{"compound": "KHSO4·H2O", "space_group": "P1, No. 1", "method": "r2SCAN+rVV10", "ρ [g/cc]": 2.22, "energy above the lowest-energy combination of other phases [meV atom⁻¹]": 34, "E_coh [eV atom⁻¹]": 4.00}
{"compound": "Rh3Ir", "space_group": "Pm-3m, No. 221", "method": "DFT (PBEsol)", "ρ [g/cc]": 15.26, "mean nearest-neighbour (NN) spacing [Å]": 2.681, "cell length a [Å]": 3.791, "mean nearest-neighbour (NN) distance of iridium for a coordination number of 12 [Å]": 2.681, "mean nearest-neighbour (NN) distance of rhodium for a coordination number of 12 [Å]": 2.681}
{"compound": "PtS2", "space_group": "P21/c, No. 14", "method": "r2SCAN+D4", "ρ [g/cc]": 7.27, "energy above the lowest-energy combination of other phases [meV atom⁻¹]": 53, "experiment": "PtS2 (hexagonal, P-3m1): density = 7.66 g/cm³ (powder)"}
{"compound": "Nb4CaBaO8", "space_group": "Pma2, No. 28", "method": "DFT (r2SCAN)", "ρ [g/cc]": 5.98, "energy above the lowest-energy combination of other phases [meV atom⁻¹]": 23, "E_coh [eV atom⁻¹]": 6.64}